First-principles data

r²SCAN+rVV10 run on tetragonal LiZnPSe4 (I-4) finished: elastic constant (C16) = -3.7 GPa
r²SCAN run on tetragonal MgAu7 (I4/mmm) finished: resistivity times mean free path along worst axis = 12.4 ×10⁻¹⁶ Ω m²
r²SCAN+rVV10 run on monoclinic Tl2Sr(SeO3)2 (C2/m) finished: energy above hull = 55 meV/atom, cohesive energy = 4.06 eV/atom, density = 6.17 g/cm³, formation energy with spin-orbit coupling = -1.382 eV/atom
r²SCAN run on orthorhombic Ti5B6 (Cmmm) finished: shear modulus = 218 GPa, Young's modulus = 495 GPa, Poisson ratio = 0.14, density = 4.59 g/cm³, hydrostatic bulk modulus = 226 GPa, universal anisotropy index = 0.10